Calculations on SnGe₂Te₃ (space group Cm) with r2SCAN meta-GGA yield a lowest optical phonon at the zone centre (negative if imaginary) of 57.20 cm⁻¹.

Calculations on VRuIrGa (space group F4̄3m) with DFT (PBEsol) yield a lowest optical phonon at the zone centre (negative if imaginary) of 177.7 cm⁻¹.